Task: estimate the r2SCAN meta-GGA result for Ca4Y3S8 in C2/m, No. 12.
Answer: interband ε2 (0.5 eV) 0.04, interband ε2 (0.75 eV) 0.02, interband ε2 (1 eV) 0.01, interband ε2 (1.25 eV) 0.12, interband ε2 (1.5 eV) 0.19 and interband ε2 (2 eV) 0.15

Task: estimate the HSE06 hybrid DFT result for Cs3Eu4Cl12 in Im-3.
Answer: calculated band gap 0.00 eV

Q: What does r2SCAN meta-GGA give for Cu2InBS4 in I-4?
A: The elastic constant (C16) is -2.4 GPa.

Task: estimate the r2SCAN meta-GGA result for YCo4Ge in Cmmm.
Answer: formation energy -0.23 eV per atom

Task: estimate the r2SCAN meta-GGA result for a neutral gallium monovacancy (VGa) in ZrPtGa in P-62c, No. 190 (Ga-rich regime) (remark: ends as Pt on Ga's site beside a vacancy of Pt).
Answer: unrelaxed formation energy 2.73 eV and change of net moment 0.0 μB

Q: What does r2SCAN meta-GGA give for ordered Mg0.2Cd0.4Hg0.4Se in R3m, No. 160?
A: The lowest optical phonon at the zone centre (negative if imaginary) is 17.52 cm⁻¹.

Q: What does r2SCAN meta-GGA give for ScAu3Zn2 in P-3m1?
A: The shear modulus is 21.2 GPa, the Young's modulus is 59.9 GPa, the Poisson ratio is 0.42, the density is 12.6 g/cm³, the hydrostatic bulk modulus is 117 GPa and the universal anisotropy index is 2.3.

Task: estimate the HSE06 + spin-orbit coupling result for p-type carriers in Cu2MgSe2 in R-3m, No. 166.
Answer: highest power factor over relaxation time (300 K) 18 ×10¹⁰ W/(m K² s), highest power factor over relaxation time (600 K) 50 ×10¹⁰ W/(m K² s) and highest power factor over relaxation time (900 K) 83 ×10¹⁰ W/(m K² s)

Task: estimate the r2SCAN shifted to the HSE06 gap result for LiBaBO3 in P21/c, No. 14.
Answer: refractive index at long wavelengths 1.72, electronic permittivity 2.95, refractive index at 589 nm 1.74, birefringence at long wavelengths 0.059, birefringence at 589 nm 0.062 and Abbe number 59

Q: What does DFT-LDA give for the (111) face of Sc6In2N in Fm-3m, No. 225 (20.6 Å thick layer)?
A: The density of states within about 0.2 eV of the Fermi level is 1.024 states/eV per atom.

Task: estimate the r2SCAN meta-GGA result for K2ScTe3O12 in R-3m, No. 166.
Answer: mean Bader basin volume (K) 23.5 Å³, mean Bader basin volume (Sc) 8.2 Å³, mean Bader basin volume (Te) 8.4 Å³ and mean Bader basin volume (O) 15.7 Å³

Task: estimate the DFT-LDA result for Nb3Mo3Ge2Si in P-62m, No. 189.
Answer: density of states within about 0.2 eV of the Fermi level 0.404 states/eV per atom